{"compound": "SiSeS", "space_group": "No. 65", "method": "r2SCAN+rVV10", "√⟨u_a²⟩ of S at 298 K [Å]": 0.141, "r.m.s. amplitude of vibration of sulfur parallel to the b axis at 298 K [Å]": 0.147, "root-mean-square displacement of sulfur along the c axis at 298 K [Å]": 0.139}
{"compound": "Pt2VS6", "space_group": "P-1", "method": "r2SCAN+rVV10", "√⟨u_a²⟩ of S at 298 K [Å]": 0.112, "r.m.s. amplitude of vibration of sulfur parallel to the b axis at 298 K [Å]": 0.090, "root-mean-square displacement of sulfur along the c axis at 298 K [Å]": 0.089}
{"compound": "NpCu2Tl2S4", "space_group": "No. 12", "method": "DFT-r2SCAN", "√⟨u_a²⟩ of Tl at 298 K [Å]": 0.174, "r.m.s. amplitude of vibration of thallium parallel to the b axis at 298 K [Å]": 0.169, "root-mean-square displacement of thallium along the c axis at 298 K [Å]": 0.168, "√⟨u_a²⟩ of Cu at 298 K [Å]": 0.108, "r.m.s. amplitude of vibration of copper parallel to the b axis at 298 K [Å]": 0.121, "root-mean-square displacement of copper along the c axis at 298 K [Å]": 0.149}
{"compound": "CuPdP2O7", "space_group": "C2/c", "method": "DFT-r2SCAN", "√⟨u_a²⟩ of Cu at 298 K [Å]": 0.074, "r.m.s. amplitude of vibration of copper parallel to the b axis at 298 K [Å]": 0.102, "root-mean-square displacement of copper along the c axis at 298 K [Å]": 0.083, "√⟨u_a²⟩ of Pd at 298 K [Å]": 0.070, "r.m.s. amplitude of vibration of palladium parallel to the b axis at 298 K [Å]": 0.083, "root-mean-square displacement of palladium along the c axis at 298 K [Å]": 0.079}